Computed values

[r2SCAN] Nb4SiTe4 in Pbam: magnetic moment = 0.00 μB/formula unit
[r2SCAN] EuF7Sn in P2_1: magnetic moment = 6.00 μB/formula unit
[PBEsol] CoNi3Si5V3 in R3m (remark: another spin order may be lower): magnetic moment = 0.77 μB/formula unit
[r²SCAN+rVV10] GdAg16In15Se16S16 in P2 (remark: the magnetic order is undecided): magnetic moment = 7.00 μB/formula unit
[BEEF-vdW] beta-AuTi3 in Pm-3n: magnetic moment = 0.00 μB/formula unit
[r2SCAN] strontium dialuminate in C2/c: magnetic moment = 0.00 μB/formula unit
[r2SCAN] Al3GaSc12 in P4/mmm: magnetic moment = 7.10 μB/formula unit
[vdW-DF3-opt2] zirconium trichloride in P6_3/mcm: magnetic moment = 0.00 μB/formula unit